Calculated properties

| Formula | Symmetry | Theory | Remark | Result |
|---|---|---|---|---|
| As2SeS2 | P21/c | r²SCAN + SOC | The undoped crystal's own electrons and holes change the coefficient by 10 μV/K or more up to 10¹⁸ per cm³ at 900 K, and the second set's often at heavier doping and lower temperature too. Those values hang on the gap, and on giving electrons and holes the same relaxation time. r2SCAN usually makes a gap too narrow. HSE06 gives these bands a gap of 1.80 eV | undoped Seebeck coefficient with scattering by density of states (600 K) -824 μV/K; undoped Seebeck coefficient with scattering by density of states (900 K) -626 μV/K |
| rhenium gallium silicide (ReGaSi) | P4/nmm | r²SCAN + SOC | The undoped crystal's own electrons and holes change the coefficient by 10 μV/K or more up to 10¹⁸ per cm³ at 300 K, up to 10¹⁹ at 600 K and up to 10²⁰ at 900 K, and the second set's often at heavier doping and lower temperature too. Those values hang on the gap, and on giving electrons and holes the same relaxation time. HSE06 gives these bands a gap of 0.63 eV | undoped Seebeck coefficient with scattering by density of states (300 K) 375 μV/K; undoped Seebeck coefficient with scattering by density of states (600 K) 205 μV/K; undoped Seebeck coefficient with scattering by density of states (900 K) 150 μV/K |
| barium strontium arsenide (BaSr2As4) | Fdd2 | r²SCAN + SOC | The undoped crystal's own electrons and holes change the coefficient by 10 μV/K or more up to 10¹⁸ per cm³ at 600 K and up to 10¹⁹ at 900 K, and the second set's often at heavier doping and lower temperature too. Those values, of which some even have their sign reversed, hang on the gap, and on giving electrons and holes the same relaxation time. r2SCAN usually makes a gap too narrow. HSE06 gives these bands a gap of 1.11 eV | undoped Seebeck coefficient with scattering by density of states (600 K) -675 μV/K; undoped Seebeck coefficient with scattering by density of states (900 K) -453 μV/K |
| Sn2TeS6 | P-31m | HSE06 + SOC | - | undoped Seebeck coefficient with scattering by density of states (900 K) 39 μV/K |
| InGaO2 | R-3m | HSE06 + SOC | - | undoped Seebeck coefficient with scattering by density of states (300 K) 186 μV/K; undoped Seebeck coefficient with scattering by density of states (600 K) 134 μV/K; undoped Seebeck coefficient with scattering by density of states (900 K) 112 μV/K |
| Li2NbO3 | C2/m | r²SCAN + SOC | The undoped crystal's own electrons and holes change the coefficient by 10 μV/K or more up to 10¹⁸ per cm³ at 600 K and up to 10¹⁹ at 900 K, and the second set's often at heavier doping and lower temperature too. Those values hang on the gap, and on giving electrons and holes the same relaxation time. r2SCAN usually makes a gap too narrow. HSE06 gives these bands a gap of 1.64 eV | undoped Seebeck coefficient with scattering by density of states (600 K) 19 μV/K; undoped Seebeck coefficient with scattering by density of states (900 K) -15 μV/K |
| cubic perovskite CsYbF3 | Pm-3m | r²SCAN + SOC | The undoped crystal's own electrons and holes change the coefficient by 10 μV/K or more up to 10²¹ per cm³ at 300 K, up to 10²¹ at 600 K and up to 10²¹ at 900 K, and the second set's often at heavier doping and lower temperature too. Those values, of which some even have their sign reversed, hang on the gap, and on giving electrons and holes the same relaxation time. r2SCAN can close a real gap. HSE06 gives these bands a gap of 1.18 eV; The holes are so heavy that they may hop rather than move in bands, which the calculation assumes | undoped Seebeck coefficient with scattering by density of states (300 K) -69 μV/K; undoped Seebeck coefficient with scattering by density of states (600 K) -32 μV/K; undoped Seebeck coefficient with scattering by density of states (900 K) -26 μV/K |
| barium yttrium silver telluride (BaYAgTe3) | Cmcm | HSE06 + SOC | - | undoped Seebeck coefficient with scattering by density of states (600 K) 341 μV/K; undoped Seebeck coefficient with scattering by density of states (900 K) 136 μV/K |